{"compound": "B39H35N26 glass (mass density 1.960 g cm⁻³)", "method": "r²SCAN+rVV10", "remark": "a learned potential made the glass; this method failed its lab check; its conductivities tend to be low", "Allen-Feldman thermal conductivity at 300 K [W/(m K)]": 1.05, "thermal diffusivity at 300 K [mm²/s]": 0.504}
{"compound": "ordered BeS0.2Se0.8", "space_group": "R3m, No. 160", "method": "r²SCAN-L", "energy of formation [eV per atom]": -0.93}
{"compound": "FeCuSr2O6", "space_group": "P4/mmm, No. 123", "method": "r²SCAN+U", "energy of formation [eV per atom]": -1.87}
{"compound": "P42/mnm TiO2(100) on I4/mmm CaO2(001)", "method": "r²SCAN+rVV10", "work of separation [J/m²]": 0.509, "shortest distance across [Å]": 1.94, "interface dipole [eV]": 1.20}